Computed values

We ran r2SCAN+U on CrWMoO$_{6}$ (chromium tungsten molybdenum oxide) (P$\bar{3}$1c, #163) and found that its other spins edge below the valence band top is 1.82 eV and its other spins edge above the conduction band bottom is 0.02 eV.
We ran r2SCAN+U+rVV10 on CsV(C$_{2}$O$_{4}$)$_{2}$·6H$_{2}$O (C2/m, #12) and found that its other spins edge below the valence band top is 1.03 eV and its other spins edge above the conduction band bottom is 0.85 eV.
When Fr$_{2}$KGdI$_{6}$ (francium potassium gadolinium iodide) (Fm$\bar{3}$m, #225) is calculated with r2SCAN+rVV10, the other spins edge below the valence band top is 0.01 eV and the other spins edge above the conduction band bottom is 0.71 eV.
We ran DFT (r2SCAN) on monoclinic LiCuV₄O₁₂ (C2, #5) and found that its other spins edge below the valence band top is 0.14 eV and its other spins edge above the conduction band bottom is 2.15 eV.
When RbMoBr$_{3}$Cl$_{3}$ (Cm, #8) is calculated with r2SCAN+U+rVV10, the other spins edge below the valence band top is 0.05 eV and the other spins edge above the conduction band bottom is 1.00 eV.
When Rb3ScCr2S6 (C2/m) is calculated with DFT (r2SCAN), the other spins edge below the valence band top is 0.15 eV and the other spins edge above the conduction band bottom is 0.14 eV.
We ran r2SCAN+U on V(SO$_{4}$)$_{2}$ (P1, #1) and found that its other spins edge below the valence band top is 0.78 eV and its other spins edge above the conduction band bottom is 0.91 eV.
When EuSbO$_{2}$Br (Cmcm, #63) is calculated with DFT (r2SCAN), the other spins edge below the valence band top is 2.91 eV and the other spins edge above the conduction band bottom is 0.06 eV.